DFT results

| formula | symmetry | experimental value | method | E above hull [meV per atom] | cohesion energy [eV per atom] | N(EF) [per eV per atom] | unrenormalized Sommerfeld coefficient γ0 [mJ/(mol K²)] | ρ_calc [g/cm^3] | formation energy E_f calculated with spin–orbit coupling (SOC) [eV per atom] |
|---|---|---|---|---|---|---|---|---|---|
| Sb | Im-3m | Sb (R-3m): cohesive energy = 262.3 kJ/mol, or 2.719 eV per atom (sublimation enthalpy at 298 K); Sb (amorphous, IV, explosive): formation enthalpy = 2.54 kcal/mol, or 0.11 eV/atom (298 K, relative to crystalline Sb III); Sb (rhombohedral, R-3m): Sommerfeld coefficient = 0.105 mJ/(mol K²), density = 6.7 g/cm³ (293 K) | r2SCAN+rVV10 | 319 | 2.48 | 0.59 | 1.39 | 7.63 | 0.319 |
| Cs3TlU2Te6 | C2/m | - | r2SCAN+rVV10 | 0.0 | 3.76 | 0.19 | 5.3 | 6.19 | -1.106 |
| Sr4PdTl3 | P4/mmm | - | r2SCAN | 38 | 2.69 | 0.21 | 3.92 | 7.04 | -0.542 |
| SrCa2Pd2Pt7 | R-3m | - | r2SCAN | 0.0 | 5.32 | 0.48 | 13.7 | 13.02 | -0.809 |